Simulation summary

KHoS2 (R-3m, No. 166), electrons in the conduction band / r²SCAN+SOC / thermoelectric power (TEP) at 600 K with doping of 1e+18 per cubic centimetre -626 uV/K / thermoelectric power (TEP) at 600 K with doping of 1e+19 per cubic centimetre -428 uV/K / thermoelectric power (TEP) at 600 K with doping of 1e+20 per cubic centimetre -236 uV/K / thermoelectric power (TEP) at 600 K with doping of 1e+21 per cubic centimetre -84 uV/K
TaWMn4 (P-3m1) / r²SCAN+SOC / MAE per unit volume 7.29 MJ/m³ / E_MAE 0.94 meV per magnetic atom